First-principles data

At the DFT (r2SCAN) level, B₂AsP(110) (space group P-4m2) (top layer half a layer of B, then AsP) shows a vertical relaxation of surface boron (negative towards the centre of the slab) of -0.50 Å.

At the r2SCAN+rVV10 level, Pu₂LaI₆ (space group C2/m) shows an iodine 5p occupation number per atom of 5.1 and an occupied I 5p band center relative to the Fermi level of -4.23 eV.

According to DFT (r2SCAN), Al₂Pt₄PdY (space group I4/mmm) has a CIE L* of 78, a CIELAB a* of 2, a colour coordinate b* of 1 and a chroma (C*ab) of 2.

According to DFT (r2SCAN), Al₄BeS₇ (space group C2) has a D_calc of 2.33 g/cm³, an E_hull (compound itself excluded from the hull) of 5 meV atom⁻¹ and a cohesive energy of 4.48 eV atom⁻¹.

At the hybrid DFT (HSE06) level, Sn₂BaP₂ (space group R-3m) shows a calculated min. direct gap of 0.22 eV and a calculated band gap in the presence of spin-orbit coupling of 0.18 eV.

According to r2SCAN+rVV10 shifted to the HSE06 gap, RbAuCl4 (space group C2/c) has a refractive index in the long-wavelength limit of 1.93, a high-frequency dielectric constant ε∞ of 3.73, a RI at 589 nm of 2.02, a Δn (long-wavelength limit) of 0.169, a birefringence at a wavelength of 589 nm of 0.198 and a Vd of 11. Experimentally, it has a refractive index of 1.902 (at 589 nm, greatest principal value).

According to r2SCAN shifted to the HSE06 gap, MgSrPH (space group R-3m) has a refractive index at 589 nm (E ⊥ c) of 2.49 and a refractive index nc at 589 nm of 2.57.

At the r2SCAN+rVV10 level, FeLa₂C (space group Immm) shows a shear elastic modulus of 21.0 GPa, an E-modulus of 54.5 GPa, a Poisson's ratio (μ) of 0.30, a D_calc of 5.65 g/cm³, a K of 39.7 GPa and a universal anisotropy factor AU of 4.6.